Calculated properties

Task: estimate the r2SCAN result for ZrPd<sub>15</sub>Bi<sub>4</sub> (space group P4/mmm).
Answer: convex hull distance ΔE<sub>hull</sub> 28 meV per atom, atomization energy per atom 4.15 eV per atom, N(E<sub>F</sub>) 0.77 per eV per atom, Sommerfeld constant without mass enhancement 36.2 mJ/(mol K²), mass per unit volume 12.31 g/cm3 and energy of formation including the spin-orbit interaction -0.298 eV per atom

Task: estimate the r2SCAN result for ScMgCu<sub>4</sub>Al<sub>2</sub> (space group P4/mmm).
Answer: convex hull distance ΔE<sub>hull</sub> 61 meV per atom, atomization energy per atom 3.85 eV per atom, N(E<sub>F</sub>) 0.30 per eV per atom, Sommerfeld constant without mass enhancement 5.60 mJ/(mol K²) and mass per unit volume 5.48 g/cm3

Q: What does r2SCAN give for Sr<sub>2</sub>Mg<sub>3</sub> (space group Fdd2)?
A: The convex hull distance ΔE<sub>hull</sub> is 69 meV per atom, the atomization energy per atom is 1.78 eV per atom, the N(E<sub>F</sub>) is 0.78 per eV per atom, the Sommerfeld constant without mass enhancement is 9.15 mJ/(mol K²) and the mass per unit volume is 2.33 g/cm3.

Q: What does r2SCAN give for LaAgZnAl<sub>2</sub> (space group I-4m2)?
A: The convex hull distance ΔE<sub>hull</sub> is 39 meV per atom, the atomization energy per atom is 3.51 eV per atom, the N(E<sub>F</sub>) is 0.37 per eV per atom, the Sommerfeld constant without mass enhancement is 4.40 mJ/(mol K²) and the mass per unit volume is 5.83 g/cm3.